Calculated properties

According to HSE06 with spin–orbit coupling, electrons in BaCaGeS4 (P21/m) has a maximum power factor divided by relaxation time at 300 K of 8.1 ×10¹⁰ W/(m K² s), a maximum power factor divided by relaxation time at 600 K of 21 ×10¹⁰ W/(m K² s) and a maximum power factor divided by relaxation time at 900 K of 33 ×10¹⁰ W/(m K² s).
According to HSE06 with spin–orbit coupling, free holes in MgBeTe₂ (Pmn2₁, #31) has a maximum power factor divided by relaxation time at 300 K with a Seebeck coefficient magnitude of at least 100 μV/K of 3.9 ×10¹⁰ W/(m K² s).